crystal, space group, case, method, result
anti-ThCr2Si2-type Gd₂BiO₂, -, "uniaxial [001] strain of +1%, laterally clamped", DFT (r2SCAN), lowest q = 0 optical phonon frequency ν_opt (minus sign if imaginary) 52.55 1/cm
YRhGaAl₄, P4/mmm, -, DFT (r2SCAN), Bader partial charge averaged over Y sites 1.38 e; Bader partial charge averaged over Rh sites -4.54 e; Bader partial charge averaged over Ga sites -1.10 e; Bader partial charge averaged over Al sites 1.06 e